Computed values

crystal, space group, method, largest atomic magnetic moment [μ_B], magnetisation μ0M [T], absolute spin polarisation at the Fermi level [%], magnetic energy difference ΔE = E_other − EFM (lowest-energy other order) [meV per magnetic atom]
NaRhH3, P6_3/mmc, r2SCAN, 0.20, 0.00, 0.0, -5